| Compound | Space group | Functional | Remark | Total spin moment [μB per formula unit] |
|---|---|---|---|---|
| orthorhombic chromium selenide bromide | Pmmn, No. 59 | rVV10+SOC | - | 3.00 |
| orthorhombic lead iodide | Cmcm, No. 63 | DFT (PBE) | - | 0.00 |
| Ac4SbS3 | C2/m | r2SCAN meta-GGA | - | 0.00 |
| Heusler Cu<sub>2</sub>MnIn | - | r2SCAN meta-GGA | - | 4.02 |
| tetragonal In<sub>2</sub>BiTe | P4/mmm, No. 123 | r²SCAN+rVV10 | - | 0.00 |
| monoclinic Co<sub>2</sub>Pt<sub>4</sub>Ni<sub>3</sub> | C2/m, No. 12 | HSE06 hybrid DFT | - | 8.93 |
| Fe6CoSi | P4/mmm | r2SCAN meta-GGA | - | 16.97 |
| hexagonal ZrAuZn | P6<sub>3</sub>/mmc, No. 194 | r2SCAN meta-GGA | - | 0.00 |
| rock-salt calcium sulfide | Fm-3m, No. 225 | HSE06 hybrid DFT | - | 0.00 |
| cubic Ti<sub>6</sub>IrCu | F4<sub>1</sub>32, No. 210 | r2SCAN meta-GGA | the magnetic order is undecided | 0.02 |
| rhombohedral chromium(III) fluoride | R-3c, No. 167 | rVV10 | in its own antiferromagnetic order | 0.00 |
| cubic K<sub>2</sub>HgCrF<sub>6</sub> | Fm-3m, No. 225 | r²SCAN+U | - | 4.0 |
| HfZrMo2O8 | C222 | DFT (PBE) | another spin order may be lower | 3.55 |
| tetragonal Sr<sub>3</sub>ZrFe<sub>2</sub>O<sub>9</sub> | P4/mmm, No. 123 | TM | another spin order may be lower | 6.96 |
| Bi4Ta2O11 | P-1 | HSE06 hybrid DFT | - | 0.00 |
| La₂US₅ | Pnma | r2SCAN meta-GGA | - | 2.0 |
| triclinic AgNiBr<sub>6</sub> | P-1, No. 2 | r²SCAN+U+rVV10 | - | 0.00 |
| SrMgAmRuO6 | Pc | r2SCAN meta-GGA | - | 3.0 |
| orthorhombic Y<sub>3</sub>FeAs<sub>3</sub> | Cmce, No. 64 | DFT (PBE) | another spin order may be lower | 2.04 |
| rhombohedral La<sub>2</sub>RuAlO<sub>6</sub> | R-3, No. 148 | HSE03 | other calculations of this phase find no net moment | 1.0 |
| monoclinic Ta<sub>3</sub>Ir<sub>4</sub>Zn | P2/m, No. 10 | DFT-LDA | - | 0.00 |
| Li2Ge | P6/mmm | r2SCAN meta-GGA | - | 0.00 |
| BaCoS2 | Cmcm | HSE06 hybrid DFT | - | 0.00 |
| CoMnF8 | C2/m | r²SCAN+U | - | 4.0 |
| cubic LaEuAl<sub>4</sub> | F-43m, No. 216 | r2SCAN meta-GGA | the magnetic order is undecided | 7.31 |
| tetragonal Ta<sub>2</sub>MnFe | P4/mmm, No. 123 | r²SCAN-L | - | 0.83 |
| orthorhombic MnMoPtNi | Pmmm, No. 47 | WC | doubtful; another spin order may be lower | 1.05 |
| tetragonal Pb<sub>2</sub>NbTiO<sub>6</sub> | P4/mmm, No. 123 | r2SCAN meta-GGA | another spin order may be lower | 0.68 |
| orthorhombic Zn<sub>3</sub>HfS<sub>5</sub> | Pnma, No. 62 | r²SCAN+rVV10 | - | 0.00 |
| Y2RuO6 | P21/c | r2SCAN meta-GGA | - | 0.00 |
| tetragonal K<sub>5</sub>H(CN<sub>2</sub>)<sub>2</sub> | P4/ncc, No. 130 | r2SCAN meta-GGA | - | 0.00 |
| cubic TiMnFeGe | F-43m, No. 216 | r2SCAN meta-GGA | - | 4.73 |